Calculated properties

2H-molybdenum(IV) selenide, Se 3d core level, reference: 2H-NbSe2, in space group 194; r2SCAN; binding energy from the valence band top: 53.96 eV; binding energy shift: 0.86 eV; initial state part of the shift: 0.56 eV; screening part of the shift: 0.30 eV
monoclinic Ba$_{2}$VO(PO$_{4}$)$_{2}$ (C2/c), P 2p3/2 core level; HSE06; binding energy from the valence band top: 130.79 eV
cubic ordered CdTe$_{0.75}$Se$_{0.25}$ (P-43m), Cd 3d5/2 core level; HSE06; binding energy from the valence band top: 402.09 eV
tetragonal ordered MgSn$_{0.5}$Si$_{0.5}$P$_{2}$ (I-4), Mg 2p3/2 core level; HSE06; binding energy from the valence band top: 48.78 eV